Calculated properties

1. rhombohedral CrSiTe3 (space group R-3, no. 148): PET-OMat-S+D3(BJ) (machine-learned potential) unit-cell volume (hexagonal axes) 777.4 Å³, number of atoms in the cell 30, volume per atom 25.91 Å³
2. tetragonal WOCl4 (space group I4, no. 79): LDA volume of the conventional unit cell 254.0 Å³, number of formula units Z 2
3. trigonal Cu2MgS2 (space group P-3m1, no. 164): PET-OMAD-S (machine-learned potential) unit cell volume (5 atoms) 75.32 Å³
4. Y4ScTe5 (space group I4/m): r2SCAN+rVV10 conventional cell volume (Z = 2) 563.6 Å³
5. monoclinic AlPt2Ni2 (space group C2/m, no. 12): PET-OMat-S (machine-learned potential) unit cell volume 133.3 Å³, number of atoms in the cell 10, volume per atom 13.33 Å³
6. ZnO (space group R3m): r²SCAN cell volume V (hexagonal axes, Z = 9) 212.5 Å³
7. orthorhombic RhV (space group Cmmm, no. 65): GAM unit cell volume 110.0 Å³, number of atoms in the cell 8
8. Mg3Hg3Se5Te (space group P3m1): GGA-PBEsol volume of the unit cell (Z = 1) 342.6 Å³
9. ZnIn2GeO6 (space group R3): SevenNet-l3i5+D3(BJ) (machine-learned potential) volume of the unit cell (hexagonal axes, 30 atoms) 344.1 Å³
10. BaSr3Au2 (space group C2/m): r²SCAN cell volume 954.2 Å³, number of formula units Z 4, volume per atom 39.76 Å³
11. orthorhombic AuNb (space group Cmme, no. 67): GGA-PBEsol unit-cell volume 137.3 Å³, number of formula units Z 4
12. orthorhombic Li4RbCsF6 (space group Cmmm, no. 65): PET-MAD-S 1.6 (machine-learned potential) unit cell volume 307.6 Å³, number of atoms in the cell 24
13. defect chalcopyrite Ga2HgS4 (space group I-4, no. 82): GGA-PBEsol unit cell volume 310.8 Å³, number of formula units Z 2
14. orthorhombic GaAl5Cu4Sc2 (space group Cmmm, no. 65): HSE volume of the unit cell 377.9 Å³, number of atoms in the cell 24
15. monoclinic AlInF4 (space group Cc, no. 9): r²SCAN volume of the conventional unit cell 327.1 Å³, number of formula units Z 4, volume per atom 13.63 Å³
16. GdZnAsO (space group P4/nmm): r²SCAN volume of the unit cell (Z = 2) 140.4 Å³